Computed values

| Crystal | Symmetry | Theory | Result |
|---|---|---|---|
| ScAgGa2 | P4/mmm | r2SCAN meta-GGA | principal component of the electric field gradient at the scandium site -0.16 ×10²¹ V/m²; Sc quadrupolar asymmetry parameter η_Q 0.00; modulus of the scandium nuclear quadrupole coupling e²Qq/h 0.862 MHz; highest-frequency Sc NQR line 0.185 MHz; principal component of the electric field gradient at the silver site 0.49 ×10²¹ V/m²; Ag quadrupolar asymmetry parameter η_Q 0.00 |
| K2AuOH | P2_1/m | r2SCAN meta-GGA | principal component of the electric field gradient at the oxygen site 13.7 ×10²¹ V/m²; O quadrupolar asymmetry parameter η_Q 0.04; modulus of the oxygen nuclear quadrupole coupling e²Qq/h 8.51 MHz; highest-frequency O NQR line 2.55 MHz; principal component of the electric field gradient at the hydrogen site 4.34 ×10²¹ V/m²; H quadrupolar asymmetry parameter η_Q 0.00 |